## Re3Ni (space group Pm-3m), element: Ni
r2SCAN, harmonic results
RMS displacement of Ni along one axis at 298 K (r2SCAN): 0.059 Å